{"formula": "HfV2Mn3", "sg": "P4/mmm", "xc": "r2SCAN meta-GGA", "Hf spin moment magnitude (with SOC) [Bohr magnetons]": 0.57, "V spin moment magnitude (with SOC) [Bohr magnetons]": 2.08, "Mn spin moment magnitude (with SOC) [Bohr magnetons]": 3.08, "total spin magnetic moment with spin-orbit coupling [μB per formula unit]": 3.25}
{"formula": "TlCeTeS", "sg": "R3m", "xc": "r²SCAN+rVV10", "Ce spin moment magnitude (with SOC) [Bohr magnetons]": 1.00}
{"formula": "ReBr5", "sg": "P-1", "xc": "r²SCAN+rVV10", "Re spin moment magnitude (with SOC) [Bohr magnetons]": 1.28, "total spin magnetic moment with spin-orbit coupling [μB per formula unit]": 1.94}
{"formula": "WCrNi14", "sg": "P4/mmm", "xc": "r2SCAN meta-GGA", "Cr spin moment magnitude (with SOC) [Bohr magnetons]": 2.64, "total spin magnetic moment with spin-orbit coupling [μB per formula unit]": 2.79}